{"formula": "Fe3B4", "sg": "Immm", "case": "(0 0 1) face, top layer Fe, then B", "xc": "r2SCAN", "magnetic moment within the atomic spheres of the uppermost Fe atoms [μ_B]": 1.93}
{"formula": "BaNi3V2O8(OH)2", "sg": "R-3m", "case": "(01-12) surface, ending in H over half a plane of Ni and O", "xc": "r²SCAN+U", "magnetic moment within the atomic spheres of the uppermost Ni atoms [μ_B]": 1.57}
{"formula": "Rh2VSn", "sg": "I4/mmm", "case": "(001) surface, ending in half a plane of Rh over VSn", "xc": "r2SCAN", "magnetic moment within the atomic spheres of the uppermost V atoms [μ_B]": 1.14}
{"formula": "Heusler Ni2MnSn", "sg": "Fm-3m", "case": "(100) surface, ending in half a plane of Ni over MnSn", "xc": "r2SCAN", "magnetic moment within the atomic spheres of the uppermost Mn atoms [μ_B]": 3.83}
{"formula": "Ga4Co3", "sg": "R-3m", "case": "(01-12) face, top layer a half-occupied layer of Co, then 2 Ga", "xc": "r2SCAN", "magnetic moment within the atomic spheres of the uppermost Co atoms [μ_B]": 1.83}
{"formula": "Ta3GdO9", "sg": "P2_1/m", "case": "(0 0 1) face, top layer 2 O, then Gd", "xc": "r2SCAN", "magnetic moment within the atomic spheres of the uppermost Gd atoms [μ_B]": 6.81}
{"formula": "copper fluoroborate", "sg": "C2/m", "case": "(0 1 0) face, top layer 2 F, then CuB2F4", "xc": "r²SCAN+rVV10", "magnetic moment within the atomic spheres of the uppermost Cu atoms [μ_B]": 0.77}
{"formula": "Mg2Rh3Te", "sg": "P-3m1", "case": "(11-20) surface, ending in Mg2Rh3Te over Mg2Rh3Te", "xc": "r2SCAN", "magnetic moment within the atomic spheres of the uppermost Rh atoms [μ_B]": 0.00}
{"formula": "V3CuO8", "sg": "P-1", "case": "(0 0 1) face, top layer a half-occupied layer of Cu, then O", "xc": "r2SCAN", "magnetic moment within the atomic spheres of the uppermost Cu atoms [μ_B]": 0.01, "magnetic moment within the atomic spheres of the uppermost V atoms [μ_B]": 0.03}
{"formula": "Mn3SbTe3", "sg": "P6_3/m", "case": "(0001) face, top layer Mn3SbTe3, then Mn3SbTe3", "xc": "r²SCAN+rVV10", "magnetic moment within the atomic spheres of the uppermost Mn atoms [μ_B]": 4.18, "magnetic moment within the atomic spheres of the uppermost Sb atoms [μ_B]": 0.47}
{"formula": "WFe2Sr3O9", "sg": "C2/m", "case": "(0 0 1) face, top layer a half-occupied layer of Fe2O2, then O", "xc": "r²SCAN+U", "magnetic moment within the atomic spheres of the uppermost Fe atoms [μ_B]": 3.67}
{"formula": "Ru2Gd5", "sg": "C2/c", "case": "(1 0 0) face, top layer Gd, then Ru", "xc": "r2SCAN", "magnetic moment within the atomic spheres of the uppermost Gd atoms [μ_B]": 7.23, "magnetic moment within the atomic spheres of the uppermost Ru atoms [μ_B]": 0.40}
{"formula": "K2NaMnO4", "sg": "Fddd", "case": "(111) surface, ending in O over K and MnO", "xc": "r²SCAN+U", "magnetic moment within the atomic spheres of the uppermost Mn atoms [μ_B]": 1.54}